Calculated properties

[r²SCAN+rVV10 with HSE06 band edges] ZnInAsTe in R3m, iron substituting for zinc (FeZn) (remark: further charges may be stable): unpaired-electron count n_unp at a net charge of +1 = 5, unpaired-electron count n_unp at a net charge of 0 = 4
[r²SCAN+rVV10] Ho6OsO12 in R-3: density = 9.13 g/cm³, decomposition energy (negative if stable) = -27 meV/atom
[DFT-r2SCAN] KLiTmF5 in P21/c: enthalpy of formation = -3.85 eV per atom
[r²SCAN+rVV10] monoclinic NbTe2 in C2/m: energy of exfoliation = 28.8 meV/Å², exfoliation energy per unit area without the van der Waals term = 10.02 meV/Å²
[DFT-r2SCAN] Se2S in P2/c: density = 3.53 g/cm³, decomposition energy (negative if stable) = 49 meV/atom, atomization energy per atom = 2.62 eV per atom
[r²SCAN+U+rVV10] AgMnCl5 in Cc: b-axis hole mass mh,b = 2.8 m_e, hole effective mass mh* at 9° to the [101] axis = 6.2 m_e, hole effective mass mh* at 9° to the [10−1] axis = 21 m_e
[r²SCAN+rVV10] BiScSe3 in Pnma: modulus of rigidity = 20 GPa, Young's modulus = 51 GPa
[DFT-r2SCAN] Ca2Pt7GaAs3 in I-4m2: small-sphere absorption in water over the 400–700 nm range = 17 μm²/μm³, small-sphere absorption in water over the 700–1350 nm range = 4.2 μm²/μm³